DFT results

Formula, Space group, Functional, Highest mode slope [cm-1/GPa], Highest mode Gruneisen parameter, Least Gruneisen parameter of modes from 50 cm-1, Bulk modulus [GPa], expt.
monoclinic BaZn2, No. 15, DFT (r2SCAN), 8.9, 2.00, 0.5, 31, -
Na5TaO5, C2/c, DFT (r2SCAN), 6.8, 0.54, -0.9, 61, -
monoclinic As2Se2S, No. 12, r²SCAN+rVV10, -31.6, -1.64, -1.64, 17, -
orthorhombic SrCeO3, -, DFT (r2SCAN), 5.6, 1.04, -0.6, 123, "bulk modulus = 110 GPa (GdFeO3-type perovskite, isothermal, from high-pressure compression)"
Sr3Al2Si2, Immm, DFT (r2SCAN), 8.9, 1.01, 0.6, 45, -
AgZn2AlTe4, I-42m, r²SCAN+rVV10, 8.1, 1.32, -0.6, 51, -
cubic SrBi3, No. 221, r²SCAN+rVV10, 4.6, 1.80, 1.8, 48, -
tetragonal Pt5SnP, No. 123, DFT (r2SCAN), 3.4, 2.16, 2.16, 218, -